Computed values

| compound | symmetry | case | theory | remark | result |
|---|---|---|---|---|---|
| hexagonal LaPt3Al2 | P6/mmm | - | r2SCAN meta-GGA | - | Al NQCC (absolute value) 8.93 MHz; max. NQR freq. (Al) 2.68 MHz |
| tetragonal MnCo5Ga2 | I4/mmm | - | Meep, on r2SCAN | - | 193 nm extinction ratio as a wire-grid polarizer 24.1 dB; optical transmission through the wire-grid polarizer (WGP) at 193 nm 29 % |
| triclinic CrTi5(PO4)6 | P1 | - | r2SCAN+U | - | V_zz(Cr) 0.74 ×10²¹ V/m²; Cr quadrupolar asymmetry parameter η_Q 0.61; Cr NQCC (absolute value) 2.68 MHz; max. NQR freq. (Cr) 1.42 MHz |
| CaLa3C | P21/c | - | r2SCAN meta-GGA | - | on-site magnetic moment m_Ca 0.04 μB; on-site magnetic moment m_C -0.05 μB |
| Tl2SnF6 | P-3m1 | - | r2SCAN meta-GGA | - | compression modulus 33 GPa |
| Li2UI6 | P-31c | - | r2SCAN+rVV10 | - | electron DOS mass m_de 14 mₑ; effective density of states for electrons at T = 300 K 1.3e+21 cm^-3; ΔE to next CB (same spin) 0.00 eV; effective mass of a hole (m*_h) 17 mₑ; effective hole mass for density of states calculations 8.9 mₑ; N_v at 300 K 6.7e+20 cm^-3 |
| orthorhombic SiSe2 | Ibam | Be substituting for Si, 1 in 12 | r2SCAN meta-GGA | doubtful: it includes the strain energy of another functional's geometry | energy of substitution 1.82 eV |
| LaRhCuGaSn | P4/nmm | - | r2SCAN meta-GGA | - | Re(ε) at 633 nm -1.8; imaginary part of the dielectric function at 633 nm 20 |
| orthorhombic La4Cu3Ge | Pmm2 | - | r2SCAN meta-GGA | - | atomic volume 25.7 Å³/atom |
| triclinic MnHBr4 | P-1 | - | r2SCAN+U+rVV10 | - | energy above the convex hull 62 meV per atom; mass density 4.12 g/cm3 |
| rhombohedral Ac4Ir2Se | R-3m | - | r2SCAN+rVV10 | - | electronic DOS at the Fermi energy 0.18 per eV per atom |
| HfNi4Zn | F-43m | (331) surface, no spin | r2SCAN meta-GGA | - | surface energy γ 2.37 J m⁻² |
| cubic ordered Rb0.25Na0.75PaO3 | Im-3 | - | HSE06 hybrid DFT | - | calculated smallest direct gap 5.19 eV; calculated energy gap including spin-orbit interaction 4.37 eV; calculated direct band gap with SOC 4.50 eV |
| orthorhombic BaPdAs2 | Cmcm | - | r2SCAN + spin-orbit coupling | The undoped crystal's own electrons and holes change the coefficient by 10 μV/K or more up to 10²¹ per cm³ at 300 K, up to 10²¹ at 600 K and up to 10²¹ at 900 K, and the second set's often at heavier doping and lower temperature too. Those values, of which some even have their sign reversed, hang on the overlap, and on giving electrons and holes the same relaxation time. r2SCAN can close a real gap | S_undoped(600 K) 1 uV/K; S_undoped(900 K) -5 uV/K |
| orthorhombic Cd2ZnSe3 | Imm2 | - | r2SCAN+rVV10 and r2SCAN | - | longitudinal piezoelectric e constant maximised over direction 0.20 C m⁻²; effective d_33 along the optimum direction 3.9 pC/N; highest piezoelectric d constant for shear deformation 7.0 pC/N; absolute hydrostatic piezoelectric constant d_h 0.2 pC/N; maximum longitudinal piezoelectric voltage coefficient 44.0 mV m/N; (k_t²)_max 0.5 % |
| HgAsN | P3m1 | - | r2SCAN meta-GGA | - | E_form 0.45 eV atom⁻¹ |